Computed values

formula & symmetry & method & remark & Pugh ratio (K/G) & longitudinal sound velocity [km s⁻¹] & transverse speed of sound [km s⁻¹] & Debye-averaged speed of sound [km s⁻¹] & Θ$_{D}$ [K] & κ$_{L}$,min [W m⁻¹ K⁻¹] \\
\hline
Nb5V2Mo4 & C2/m & r²SCAN & metallic, and in good metals electrons carry most of the heat & 4.18 & 5.55 & 2.36 & 2.67 & 314 & 0.89 \\
GaSbO$_{3}$ & R$\bar{3}$ & r²SCAN+rVV10 & - & 1.56 & 3.94 & 2.31 & 2.57 & 312 & 0.80 \\
Sr3Pt8Au & R3m & r²SCAN & metallic, and in good metals electrons carry most of the heat & 2.52 & 3.85 & 1.96 & 2.19 & 244 & 0.60 \\
Mg7Au2Ga & P3m1 & r²SCAN & metallic, and in good metals electrons carry most of the heat & 2.40 & 4.17 & 2.16 & 2.42 & 262 & 0.63 \\